DFT results

Tb2SbN in P4/nmm, no. 129; r2SCAN+rVV10; heat of formation: -1.66 eV atom⁻¹